Calculated properties

At the r2SCAN+rVV10 with HSE06 band edges level, C$_{12}$H$_{12}$CdCl$_2$N$_2$O$_2$ (P-1) (remark: only lower bounds) shows a p type limit above valence band of 1.93 eV.
According to r2SCAN with HSE06 band edges, Na$_2$BeSiO$_4$ (P2$_1$/c) (remark: only lower bounds) has a p type limit above valence band of 0.71 eV and a n type limit below conduction band of 0.67 eV.